{"compound": "MgCdSe2", "space_group": "P-4m2", "method": "PBEsol-1/2", "excess of the least direct gap over the band gap in PBEsol-1/2 [eV]": 0.00}